Simulation summary

* V2Ru5Si (Pbam, no. 55): r2SCAN interband ε2 (0.5 eV) 42, interband ε2 (0.75 eV) 48, interband ε2 (1 eV) 43, interband ε2 (1.25 eV) 42, interband ε2 (1.5 eV) 55, interband ε2 (2 eV) 48
* Zr2Rh2Ga (Immm, no. 71): r2SCAN interband ε2 (3 eV) 17, interband ε2 (5 eV) 12
* Ta2ZnAl (Amm2): r2SCAN interband ε2 (0.5 eV) 56, interband ε2 (0.75 eV) 39, interband ε2 (1 eV) 28, interband ε2 (1.25 eV) 24, interband ε2 (1.5 eV) 23, interband ε2 (2 eV) 20
* Sb2Se (C2/m): r2SCAN+rVV10 interband ε2 (0.5 eV) 50, interband ε2 (0.75 eV) 38, interband ε2 (1 eV) 23, interband ε2 (1.25 eV) 20, interband ε2 (1.5 eV) 21, interband ε2 (2 eV) 17
* Cu3Si (Pm-3m): r2SCAN interband ε2 (3 eV) 6.3, interband ε2 (5 eV) 8.2
* YScPt (P-62m): r2SCAN interband ε2 (3 eV) 8.6, interband ε2 (5 eV) 11
* SrYPt2P2 (P-3m1, no. 164): r2SCAN interband ε2 (3 eV) 5.1, interband ε2 (5 eV) 7.6
* Y2SnTe (P4/mmm, no. 123): r2SCAN+rVV10 interband ε2 (3 eV) 9.0, interband ε2 (5 eV) 7.2
* ZrNi5Zn7 (Imm2, no. 44): r2SCAN interband ε2 (0.5 eV) 88, interband ε2 (0.75 eV) 64, interband ε2 (1 eV) 55, interband ε2 (1.25 eV) 32, interband ε2 (1.5 eV) 25, interband ε2 (2 eV) 20
* Ca2SnBiN (P4/mmm, no. 123): r2SCAN interband ε2 (3 eV) 9.1, interband ε2 (5 eV) 7.7
* Pd5CuP (P4/mmm, no. 123): r2SCAN interband ε2 (0.5 eV) 47, interband ε2 (0.75 eV) 40, interband ε2 (1 eV) 35, interband ε2 (1.25 eV) 35, interband ε2 (1.5 eV) 25, interband ε2 (2 eV) 15
* Ca2GaSnN (P21/m, no. 11): r2SCAN interband ε2 (3 eV) 12, interband ε2 (5 eV) 9.2
* Sr3Au2Zn4 (C2/m, no. 12): r2SCAN interband ε2 (0.5 eV) 67, interband ε2 (0.75 eV) 29, interband ε2 (1 eV) 14, interband ε2 (1.25 eV) 12, interband ε2 (1.5 eV) 16, interband ε2 (2 eV) 9.8
* C15 TiCo2: r2SCAN interband ε2 (0.5 eV) 86, interband ε2 (0.75 eV) 74, interband ε2 (1 eV) 67, interband ε2 (1.25 eV) 47, interband ε2 (1.5 eV) 33, interband ε2 (2 eV) 23
* Sc5Ir4Cu (P4/mmm, no. 123): r2SCAN interband ε2 (0.5 eV) 36, interband ε2 (0.75 eV) 57, interband ε2 (1 eV) 70, interband ε2 (1.25 eV) 44, interband ε2 (1.5 eV) 26, interband ε2 (2 eV) 11
* Sc3Cu2Ga9 (Immm): r2SCAN interband ε2 (3 eV) 21, interband ε2 (5 eV) 8.7
* YNiAuSi2 (I-4m2, no. 119): r2SCAN interband ε2 (3 eV) 15, interband ε2 (5 eV) 9.2
* rock-salt gadolinium phosphide: r2SCAN interband ε2 (3 eV) 8.0, interband ε2 (5 eV) 8.3
* Mg2AgIn8 (P4/mmm, no. 123): r2SCAN interband ε2 (0.5 eV) 147, interband ε2 (0.75 eV) 97, interband ε2 (1 eV) 63, interband ε2 (1.25 eV) 53, interband ε2 (1.5 eV) 38, interband ε2 (2 eV) 16
* MoBe22 (Fd-3m): r2SCAN interband ε2 (3 eV) 16, interband ε2 (5 eV) 11
* BaMg9In3 (C2/m, no. 12): r2SCAN interband ε2 (0.5 eV) 109, interband ε2 (0.75 eV) 79, interband ε2 (1 eV) 55, interband ε2 (1.25 eV) 49, interband ε2 (1.5 eV) 38, interband ε2 (2 eV) 20
* Sc2Ni2Ga (Immm, no. 71): r2SCAN interband ε2 (3 eV) 14, interband ε2 (5 eV) 8.1
* ScZrGe (P4/nmm): r2SCAN interband ε2 (3 eV) 12, interband ε2 (5 eV) 8.8
* La3CoAg2 (Cmmm, no. 65): r2SCAN interband ε2 (0.5 eV) 93, interband ε2 (0.75 eV) 62, interband ε2 (1 eV) 41, interband ε2 (1.25 eV) 30, interband ε2 (1.5 eV) 25, interband ε2 (2 eV) 19